Simulation summary

compound & space group & method & highest infrared-active longitudinal optical mode frequency [cm⁻¹] \\
\hline
Np(PO$_4$)F & P2$_1$/c & r2SCAN and HSE06 & 1195 \\